Computed values

r²SCAN gives the (1 0 1) facet of MgZnRhO₄ (Imma) (a half-occupied layer of Mg termination above Zn) a specific surface energy of 1.29 J/m2. r2SCAN+rVV10 predicts that Ba₄PbBr₃ (I4/mmm) has a volume per atom of 39.0 Å³ per atom.